Calculated properties

compound  symmetry  case  functional  remark  highest-frequency Γ mode without LO–TO splitting [cm⁻¹]
InGa6Sb5As2  R3m  -  MACE-MPA-0 (machine-learned potential)  without LO-TO splitting  230
UZr2O6  C2/m  -  MACE-MPA-0 (machine-learned potential)  without LO-TO splitting  611
Ni8AgSn3  P-6m2  -  PET-OMat-S (machine-learned potential)  without LO-TO splitting  251
InGa3As4  Pmm2  biaxial ε∥ = -1%, (010) plane  GFN1-xTB (tight binding)  without LO-TO splitting  250
SrHfO3  R-3  -  r²SCAN  without LO-TO splitting  665
pyrite-type SiAs2  Pa-3  -  PET-OMAD-S (machine-learned potential)  without LO-TO splitting  336
Mg4ZnCd3In4  P-43m  -  r²SCAN  without LO-TO splitting  205
Ti3Pt4Sb4  I-42m  -  r²SCAN  without LO-TO splitting  274